Simulation summary

Task: estimate the r2SCAN+rVV10 result for Pt(100) with a Ta2B(001) overlayer.
Answer: work of separation 6.90 J/m², shortest interatomic distance across the interface 2.63 angstrom and work function of Ta2B minus that of Pt -0.681 eV